Simulation summary

compound, space group, case, method, result
BaNd2NiO5, Immm, at 300 K, r2SCAN+U, lattice thermal conductivity 2.1 W/(m K); isotopically pure lattice thermal conductivity 2.1 W/(m K); lattice thermal conductivity in 100 nm grains 1.9 W/(m K); lattice thermal diffusivity 0.89 mm²/s; isochoric heat capacity 2.37 MJ/(m³ K); heat capacity weighted anharmonic linewidth percent of frequency 7.1
hexagonal La3AuGeSe7, P6_3, at 600 K, r2SCAN+rVV10, lattice thermal conductivity 0.83 W/(m K); isotopically pure lattice thermal conductivity 0.83 W/(m K); lattice thermal conductivity in 100 nm grains 0.68 W/(m K); lattice thermal diffusivity 0.52 mm²/s; isochoric heat capacity 1.58 MJ/(m³ K); heat capacity weighted anharmonic linewidth percent of frequency 3.4
MgGeN2, Cm, at 600 K, DFT (r2SCAN), lattice thermal conductivity 27 W/(m K); isotopically pure lattice thermal conductivity 29 W/(m K); lattice thermal conductivity in 100 nm grains 16 W/(m K); lattice thermal diffusivity 8.7 mm²/s; isochoric heat capacity 3.16 MJ/(m³ K); heat capacity weighted anharmonic linewidth percent of frequency 1.0
MgRh2SnO6, R3, at 300 K, DFT (r2SCAN), lattice thermal conductivity 26 W/(m K); isotopically pure lattice thermal conductivity 27 W/(m K); lattice thermal conductivity in 100 nm grains 11 W/(m K); lattice thermal diffusivity 9.3 mm²/s; isochoric heat capacity 2.79 MJ/(m³ K); heat capacity weighted anharmonic linewidth percent of frequency 0.67
BaSr2Te3, P-3m1, at 600 K, r2SCAN+rVV10, lattice thermal conductivity (a) 3.1 W/(m K); lattice thermal conductivity (b) 3.1 W/(m K); lattice thermal conductivity (c) 3.1 W/(m K)
rhombohedral CoCO3, R-3c, at 300 K, r2SCAN+U, lattice thermal conductivity 10 W/(m K); isotopically pure lattice thermal conductivity 10 W/(m K); lattice thermal conductivity in 100 nm grains 7.7 W/(m K); lattice thermal diffusivity 3.8 mm²/s; isochoric heat capacity 2.72 MJ/(m³ K); heat capacity weighted anharmonic linewidth percent of frequency 1.2
triclinic Ca3MgFe2(CO3)6, P-1, at 600 K, r2SCAN+U, lattice thermal conductivity 2.3 W/(m K); isotopically pure lattice thermal conductivity 2.3 W/(m K); lattice thermal conductivity in 100 nm grains 2.1 W/(m K); lattice thermal diffusivity 0.72 mm²/s; isochoric heat capacity 3.16 MJ/(m³ K); heat capacity weighted anharmonic linewidth percent of frequency 5.2
trigonal KNaTeO3·3H2O, P31c, at 300 K, DFT (r2SCAN), lattice thermal conductivity 1.4 W/(m K); isotopically pure lattice thermal conductivity 1.4 W/(m K); lattice thermal conductivity in 100 nm grains 1.3 W/(m K); isochoric heat capacity 2.27 MJ/(m³ K)